Computed values

At the r2SCAN level, the Mössbauer signal from 193Ir nuclei in Fe3Ir3Ga2 in Pmmm, No. 47 shows a ⟨δ⟩ relative to Ir metal of -0.47 mm/s.
According to r2SCAN, the 193Ir Mössbauer spectrum of La7Ir4Pd in Cm has a ⟨δ⟩ relative to Ir metal of 3.17 mm/s.
At the r2SCAN level, the 193Ir Mössbauer spectrum of TiIr6Zn5 in Immm shows a ⟨δ⟩ relative to Ir metal of -0.74 mm/s.